DFT results

Q: What does r²SCAN give for Y₃Pt₂AuZn₃ in No. 189?
A: The orbital-resolved DOS at E_F for Y 4d (eV⁻¹ per Y atom) is 1.04, the orbital-resolved DOS at E_F for Pt 5d (eV⁻¹ per Pt atom) is 0.17, the orbital-resolved DOS at E_F for Au 5d (eV⁻¹ per Au atom) is 0.071 and the orbital-resolved DOS at E_F for Zn 3d (eV⁻¹ per Zn atom) is 0.007.